{"formula": "indium phosphide (110)/gallium arsenide (110) junction", "observed": "the interface of InP with GaAs: conduction band offset = 0.43 eV (in size)", "xc": "HSE06", "remark": "this method missed its lab check", "conduction band step from GaAs to InP [eV]": -0.27}
{"formula": "HoCoSi", "sg": "Pnma", "xc": "r2SCAN", "G [GPa]": 63.5, "Young modulus [GPa]": 158, "Poisson ratio": 0.24, "ρ [g cm⁻³]": 8.53, "B [GPa]": 97.9, "universal elastic anisotropy index": 1.3}
{"formula": "orthorhombic AlTiZnGa", "sg": "#47", "xc": "HSEsol", "minimum optical phonon frequency ω_min at the Γ point (imaginary modes negative) [cm^-1]": 162.8}
{"formula": "monoclinic CuSnF₆", "sg": "#15", "xc": "r2SCAN", "mean force-constant self-term for Cu [N/m]": 216, "mean force-constant self-term for Sn [N/m]": 540, "mean force-constant self-term for F [N/m]": 137}